orthorhombic Rh4SnTi3 [No. 51] | DFT (r2SCAN) | Ti 3d partial density of states at the Fermi level per eV per Ti atom 1.00 | Rh 4d partial density of states at the Fermi level per eV per Rh atom 0.40 | Sn 5s partial density of states at the Fermi level per eV per Sn atom 0.008 | Sn 5p partial density of states at the Fermi level per eV per Sn atom 0.19
orthorhombic MgSb2Sn2 [No. 36] | r2SCAN+rVV10 | Sn 5s partial density of states at the Fermi level per eV per Sn atom 0.055 | Sn 5p partial density of states at the Fermi level per eV per Sn atom 0.21 | Sb 5s partial density of states at the Fermi level per eV per Sb atom 0.039 | Sb 5p partial density of states at the Fermi level per eV per Sb atom 0.17
tetragonal AlAsHf4 [No. 97] | DFT (r2SCAN) | Hf 5d partial density of states at the Fermi level per eV per Hf atom 0.42 | Al 3p partial density of states at the Fermi level per eV per Al atom 0.13 | As 4s partial density of states at the Fermi level per eV per As atom 0.007 | As 4p partial density of states at the Fermi level per eV per As atom 0.038
tetragonal Al5IrZr [No. 123] | DFT (r2SCAN) | Zr 4d partial density of states at the Fermi level per eV per Zr atom 0.72 | Ir 5d partial density of states at the Fermi level per eV per Ir atom 0.24 | Al 3p partial density of states at the Fermi level per eV per Al atom 0.18
tetragonal Au2GaSnSr [No. 119] | DFT (r2SCAN) | Sr 4d partial density of states at the Fermi level per eV per Sr atom 0.43 | Au 5d partial density of states at the Fermi level per eV per Au atom 0.10 | Ga 4s partial density of states at the Fermi level per eV per Ga atom 0.087 | Ga 4p partial density of states at the Fermi level per eV per Ga atom 0.47 | Sn 5s partial density of states at the Fermi level per eV per Sn atom 0.062 | Sn 5p partial density of states at the Fermi level per eV per Sn atom 0.46
orthorhombic Al5Co6Cr [No. 65] | DFT (r2SCAN) | Cr 3d partial density of states at the Fermi level per eV per Cr atom 1.38 | Co 3d partial density of states at the Fermi level per eV per Co atom 0.52 | Al 3p partial density of states at the Fermi level per eV per Al atom 0.13
rhombohedral AlBa2Mg6Zn [No. 166] | DFT (r2SCAN) | Ba 5d partial density of states at the Fermi level per eV per Ba atom 0.73 | Zn 3d partial density of states at the Fermi level per eV per Zn atom 0.004 | Al 3p partial density of states at the Fermi level per eV per Al atom 0.39
orthorhombic Al2CaGe2Sr2 [No. 71] | DFT (r2SCAN) | Sr 4d partial density of states at the Fermi level per eV per Sr atom 0.29 | Ca 3d partial density of states at the Fermi level per eV per Ca atom 0.44 | Al 3p partial density of states at the Fermi level per eV per Al atom 0.22 | Ge 4s partial density of states at the Fermi level per eV per Ge atom 0.003 | Ge 4p partial density of states at the Fermi level per eV per Ge atom 0.12
Pd2Au8Zn [C2/m] | DFT (r2SCAN) | Pd 4d partial density of states at the Fermi level per eV per Pd atom 0.38 | Au 5d partial density of states at the Fermi level per eV per Au atom 0.092 | Zn 3d partial density of states at the Fermi level per eV per Zn atom 0.005
Ti2V [P21/m] | DFT (r2SCAN) | Ti 3d partial density of states at the Fermi level per eV per Ti atom 1.02 | V 3d partial density of states at the Fermi level per eV per V atom 0.80
monoclinic NbTi [No. 11] | DFT (r2SCAN) | Ti 3d partial density of states at the Fermi level per eV per Ti atom 1.18 | Nb 4d partial density of states at the Fermi level per eV per Nb atom 0.90
Ba2Pd6SnSb [C2/m] | DFT (r2SCAN) | Ba 5d partial density of states at the Fermi level per eV per Ba atom 0.23 | Pd 4d partial density of states at the Fermi level per eV per Pd atom 0.27 | Sn 5s partial density of states at the Fermi level per eV per Sn atom 0.020 | Sn 5p partial density of states at the Fermi level per eV per Sn atom 0.71 | Sb 5s partial density of states at the Fermi level per eV per Sb atom 0.043 | Sb 5p partial density of states at the Fermi level per eV per Sb atom 0.64
hexagonal LaMg6Y2 [No. 191] | DFT (r2SCAN) | La 5d partial density of states at the Fermi level per eV per La atom 1.17 | La 4f partial density of states at the Fermi level per eV per La atom 0.11 | Y 4d partial density of states at the Fermi level per eV per Y atom 1.40
rhombohedral IReTh [No. 166] | r2SCAN+rVV10 | Th 6d partial density of states at the Fermi level per eV per Th atom 0.60 | Th 5f partial density of states at the Fermi level per eV per Th atom 0.18 | Re 5d partial density of states at the Fermi level per eV per Re atom 0.50 | I 5p partial density of states at the Fermi level per eV per I atom 0.064
orthorhombic Ga2NiPd5 [No. 55] | DFT (r2SCAN) | Ni 3d partial density of states at the Fermi level per eV per Ni atom 1.27 | Pd 4d partial density of states at the Fermi level per eV per Pd atom 0.27 | Ga 4s partial density of states at the Fermi level per eV per Ga atom 0.14 | Ga 4p partial density of states at the Fermi level per eV per Ga atom 0.21
hexagonal La3NSn [No. 194] | r2SCAN+rVV10 | La 5d partial density of states at the Fermi level per eV per La atom 0.84 | La 4f partial density of states at the Fermi level per eV per La atom 0.078 | Sn 5s partial density of states at the Fermi level per eV per Sn atom 0.011 | Sn 5p partial density of states at the Fermi level per eV per Sn atom 0.13 | N 2p partial density of states at the Fermi level per eV per N atom 0.068